Q: What does GGA-PBEsol give for tetragonal AgCu2GaTe4 in #121?
A: The volume of the unit cell is 428.9 Å³ and the number of atoms in the cell is 16.